DFT results

Formula	Symmetry	System	Method	Remark	Result
orthorhombic Ca2HfO4	Pbam, no. 55	O_i defect	r²SCAN with HSE06 band edges	further charges may be stable	300 K emission peak width (FWHM) for capture of a CBM electron by the -1 charge state 0.79 eV
tetragonal BaSrCu2Se2F2	P4mm, no. 99	V_F defect	r²SCAN with HSE06 band edges	-	free-to-bound emission linewidth at 300 K (hole capture in charge state 0) 0.42 eV
monoclinic Ca3AlN3	P21/c, no. 14	Ca_Al defect	r²SCAN with HSE06 band edges	further charges may be stable	300 K emission peak width (FWHM) for capture of a CBM electron by the 0 charge state 0.46 eV
KSi2P3	C2/c	Si on P's site, site 8f at 0.13 0.19 0.32	r²SCAN with HSE06 band edges	-	free-to-bound emission linewidth at 300 K (hole capture in charge state -1) 0.35 eV
RTP (RTP)	-	Ga_Ti defect, site at 0.25 0.76 0.82, multiplicity 4, Wyckoff letter a	r²SCAN with HSE06 band edges	-	300 K emission peak width (FWHM) for capture of a CBM electron by the 0 charge state 0.85 eV
cubic Mg6TiO8	Fm-3m, no. 225	H_i defect	r²SCAN with HSE06 band edges	-	free-to-bound emission linewidth at 300 K (hole capture in charge state 0) 0.65 eV
orthorhombic Ca2BiVO6	Cmc21, no. 36	Bi_Ca defect	r²SCAN with HSE06 band edges	-	free-to-bound emission linewidth at 300 K (hole capture in charge state 0) 0.66 eV
monoclinic GeSi2O6	C2/c, no. 15	Al_Si defect	r²SCAN with HSE06 band edges	further charges may be stable	300 K emission peak width (FWHM) for capture of a CBM electron by the 0 charge state 0.79 eV
tetragonal AgAl3As2Se2	P-4m2, no. 115	vanadium on the Al site, 2f site at (0.5, 0.5, 0.26)	r²SCAN with HSE06 band edges	further charges may be stable	free-to-bound emission linewidth at 300 K (hole capture in charge state -1) 0.28 eV
monoclinic lanthanum dititanate (La2Ti2O7)	P21, no. 4	F_O defect, site at 0.4 0.76 0.06, multiplicity 2, Wyckoff letter a	r²SCAN with HSE06 band edges	further charges may be stable	free-to-bound emission linewidth at 300 K (hole capture in charge state 0) 0.60 eV
rhombohedral K2Cd(SeO3)2	R-3m, no. 166	Tb_Cd defect	r²SCAN with HSE06 band edges	-	free-to-bound emission linewidth at 300 K (hole capture in charge state -1) 0.68 eV
bixbyite Dy₂O₃	-	In substitutional on Dy, site 8a: 0 0 0	r²SCAN with HSE06 band edges	-	free-to-bound emission linewidth at 300 K (hole capture in charge state -2) 0.68 eV
tetragonal CaAl2Te4	P4/nbm, no. 125	Al_i defect	r²SCAN+rVV10 with HSE06 band edges	further charges may be stable	300 K emission peak width (FWHM) for capture of a CBM electron by the +2 charge state 0.37 eV
Ba2SrAs4	Fdd2	Sn on As's site, site 16b at 0.08 0 0.01	r²SCAN+rVV10 with HSE06 band edges	-	free-to-bound emission linewidth at 300 K (hole capture in charge state -1) 0.23 eV
tetragonal In2MoO6	P42/mnm, no. 136	H_i defect	r²SCAN with HSE06 band edges	further charges may be stable; Its formation energy is below zero at every Fermi level, so either the crystal takes up this defect in bulk, or a competing phase that would limit it isn't listed	free-to-bound emission linewidth at 300 K (hole capture in charge state 0) 0.53 eV
2H-MoSe2	P63/mmc	Br on Se's site	r²SCAN+rVV10 with HSE06 band edges	The perfect crystal gains by a distortion that a defect or a carrier set off in another calculation, so it is probably unstable at 0 K, and these numbers are for the undistorted form	free-to-bound emission linewidth at 300 K (hole capture in charge state 0) 0.19 eV
Sr3B6O11F2	P21	interstitial O	r²SCAN with HSE06 band edges	-	300 K emission peak width (FWHM) for capture of a CBM electron by the -1 charge state 0.96 eV
orthorhombic ZnBe2S3	Fdd2, no. 43	Zn_S defect, Wyckoff 16b, (x, y, z) = (0.02, 0.08, 0.62)	r²SCAN with HSE06 band edges	-	300 K emission peak width (FWHM) for capture of a CBM electron by the +2 charge state 0.48 eV
tetragonal AgGaSiSe4	I-4, no. 82	Eu_Ag defect	r²SCAN+rVV10 with HSE06 band edges	-	free-to-bound emission linewidth at 300 K (hole capture in charge state -1) 0.42 eV
orthorhombic CsNaTiO3	Cmcm, no. 63	V_Cs defect	r²SCAN with HSE06 band edges	further charges may be stable	300 K emission peak width (FWHM) for capture of a CBM electron by the 0 charge state 0.62 eV
tetragonal lithium aluminum ditelluride (LiAlTe2)	I-42d, no. 122	Al_Li defect	r²SCAN+rVV10 with HSE06 band edges	-	free-to-bound emission linewidth at 300 K (hole capture in charge state +1) 0.40 eV
triclinic Rb3GePSe7	P-1, no. 2	As_Se defect, site multiplicity 2, Wyckoff letter i, coordinates 0.04, 0.93, 0.69	r²SCAN+rVV10 with HSE06 band edges	-	300 K emission peak width (FWHM) for capture of a CBM electron by the 0 charge state 0.34 eV
orthorhombic MgPdPt2O6	Cmmm, no. 65	V_O defect, Wyckoff position 8p at (0.21, 0.37, 0)	r²SCAN with HSE06 band edges	further charges may be stable	free-to-bound emission linewidth at 300 K (hole capture in charge state -1) 0.26 eV
InAsS4	I-4	Mo on As's site	r²SCAN+rVV10 with HSE06 band edges	-	300 K emission peak width (FWHM) for capture of a CBM electron by the +1 charge state 0.31 eV
tetragonal Al2SbAs	P-4m2, no. 115	As_Al defect	r²SCAN+rVV10 with HSE06 band edges	-	300 K emission peak width (FWHM) for capture of a CBM electron by the +1 charge state 0.23 eV
burpalite (Na2CaZrSi2O7F2)	-	Al_Zr defect	r²SCAN with HSE06 band edges	further charges may be stable	300 K emission peak width (FWHM) for capture of a CBM electron by the 0 charge state 0.84 eV
orthorhombic KNaTe	Pnma, no. 62	Na_K defect	r²SCAN+rVV10 with HSE06 band edges	-	300 K emission peak width (FWHM) for capture of a CBM electron by the +1 charge state 0.34 eV
α-zinc pyrovanadate	C2/c, no. 15	H_i defect	r²SCAN with HSE06 band edges	-	free-to-bound emission linewidth at 300 K (hole capture in charge state 0) 0.63 eV
orthorhombic HfSnS3	Pnma, no. 62	V_S defect, 4c (0.27, 0.25, 0.22)	r²SCAN+rVV10 with HSE06 band edges	further charges may be stable	free-to-bound emission linewidth at 300 K (hole capture in charge state 0) 0.30 eV
orthorhombic Sr2ZnS3	Pnma, no. 62	V_S defect, 4c (0.37, 0.25, 0.57)	r²SCAN with HSE06 band edges	further charges may be stable	free-to-bound emission linewidth at 300 K (hole capture in charge state +1) 0.59 eV
tetragonal Y2Hf2O5Se2	I4/mmm, no. 139	V_O defect, 8g site at (0, 0.5, 0.1)	r²SCAN with HSE06 band edges	further charges may be stable	300 K emission peak width (FWHM) for capture of a CBM electron by the +1 charge state 0.50 eV
AgBi4F13	I-4	O on F's site, site 2c at 0 0.5 0.25	r²SCAN with HSE06 band edges	further charges may be stable	300 K emission peak width (FWHM) for capture of a CBM electron by the 0 charge state 0.70 eV